Task: estimate the r2SCANh result for chromium carbonyl (No. 62).
Answer: volume of the conventional unit cell 806.5 Å³ and number of formula units Z 4

Task: estimate the PET-OMAD-S (machine-learned potential) result for antimony (No. 221).
Answer: cell volume 28.68 Å³ and number of atoms in the cell 1

Q: What does optB88-vdW give for MgZnO2 (No. 166)?
A: The unit-cell volume (hexagonal axes) is 118.0 Å³ and the number of formula units Z is 3.

Task: estimate the PBEsol result for SrSnZr2O6 (P4/mmm).
Answer: unit cell volume 140.7 Å³, number of atoms in the cell 10 and volume per atom 14.07 Å³

Task: estimate the r2SCAN result for Ca6IrZn2 (No. 14).
Answer: unit cell volume 565.0 Å³, number of atoms in the cell 18 and volume per atom 31.39 Å³

Task: estimate the r2SCAN result for ZrTi2GeSi5 (No. 63).
Answer: volume of the conventional unit cell 550.4 Å³, number of atoms in the cell 36 and volume per atom 15.29 Å³

Task: estimate the GFN1-xTB (tight binding) result for Si7Ge (No. 215).
Answer: unit cell volume 178.3 Å³ and number of formula units Z 1

Task: estimate the non-SCC DFTB (tight binding) result for alpha-quartz silicon dioxide.
Answer: cell volume 110.7 Å³, number of formula units Z 3 and volume per atom 12.30 Å³

Task: estimate the r2SCAN+D3(BJ) result for sulphur (No. 63).
Answer: cell volume V (8 atoms) 190.0 Å³

Task: estimate the PBEsol result for Fr2BiP2 (Fmmm).
Answer: unit-cell volume 1655 Å³, number of formula units Z 8 and volume per atom 41.38 Å³

Task: estimate the AM05 result for Sr3Sc2O5S (No. 123).
Answer: unit cell volume 176.6 Å³ and number of atoms in the cell 11

Q: What does rSCAN give for Ti2IrAl5 (No. 21)?
A: The cell volume V (16 atoms) is 242.3 Å³.

Q: What does PBEsol give for LiNbRhTl (No. 216)?
A: The conventional cell volume (16 atoms) is 252.8 Å³.

Task: estimate the r2SCAN result for LiPdSb (No. 63).
Answer: unit cell volume 230.9 Å³ and number of atoms in the cell 12

Q: What does PET-OMat-S (machine-learned potential) give for PbSiS4 (No. 82) (remark: doubtful: it relaxed to a cell whose proportions differ from the given one's by over 8%)?
A: The cell volume (12 atoms) is 346.6 Å³.

Q: What does HSE06+D3 give for NaTaBr6 (C2/m)?
A: The volume of the conventional unit cell (16 atoms) is 522.6 Å³.

Task: estimate the r2SCANh result for AgCdBS3 (No. 20).
Answer: unit cell volume (Z = 4) 454.1 Å³

Task: estimate the rev-vdW-DF2 result for WMoS4 (Pc).
Answer: volume of the conventional unit cell 214.5 Å³ and number of atoms in the cell 12

Q: What does optB88-vdW give for LaZrAs2 (No. 166)?
A: The volume of the conventional unit cell (hexagonal axes, 12 atoms) is 293.1 Å³ and the volume per atom is 24.43 Å³.

Task: estimate the r2SCAN result for Ti2NiSi2 (P4/mbm).
Answer: unit cell volume (10 atoms) 137.3 Å³

Task: estimate the SG4 result for La3O4At (No. 123).
Answer: conventional cell volume (Z = 1) 164.7 Å³ and volume per atom 20.59 Å³

Task: estimate the r2SCAN+rVV10 result for Rb2CuPd2S4 (No. 69).
Answer: conventional cell volume (Z = 4) 861.5 Å³ and volume per atom 23.93 Å³

Task: estimate the PET-OMat-S (machine-learned potential) result for LuFe2Si2 (No. 139).
Answer: volume of the conventional unit cell 144.5 Å³ and number of atoms in the cell 10

Q: What does r2SCAN+D3(BJ)-ATM give for TaRuW2Mo2 (No. 139)?
A: The unit cell volume is 376.6 Å³ and the number of formula units Z is 4.